First-principles data

* Ba3MgTa2O9 (space group P-3m1): r²SCAN m$_e$* 0.93 mₑ
* Hg$_4$ZnS$_5$ (space group R3m): NEVPT2 E(⁴T_1(F)) of Co²⁺ 0.694 eV, Co²⁺ ⁴A_2 → ⁴T_1(P) transition energy 2.28 eV
* Nb2Ni3Al (space group P63/mmc): r²SCAN net spin moment 0.42 μB/atom
* Ca$_3$Au$_7$Si$_4$ (space group C2/m): r²SCAN CIELAB lightness L* 77, a* 0.00, b* -2, metric chroma C*$_{ab}$ 2
* Zr$_3$Ti$_2$Si$_3$ (space group P6$_3$/mcm): r²SCAN net spin moment 0.00 μB/atom
* BaAgF5 (space group P-1), holes: HSE06 + spin-orbit coupling (S²σ/τ)_max at room temperature 15 ×10¹⁰ W/(m K² s), (S²σ/τ)_max at T = 600 K 15 ×10¹⁰ W/(m K² s), (S²σ/τ)_max at T = 900 K 13 ×10¹⁰ W/(m K² s)
* C$_{13}$H$_{12}$Cl$_2$N$_4$OPb (space group P-1): r2SCAN+rVV10 m$_e$* 3.10 mₑ
* zinc-blende AlSb(110)/cubic GaN(110) heterointerface: r2SCAN+rVV10 with HSE06 band edges barrier height for holes going from AlSb to GaN 1.89 eV, barrier height for electrons going from GaN to AlSb 0.44 eV